First-principles data

crystal & symmetry & method & conventional cell volume (Z = 2) [Å³] \\
\hline
KZn₄(BO₃)₃ & No. 13 & DFT (PBE) & 452.5 \\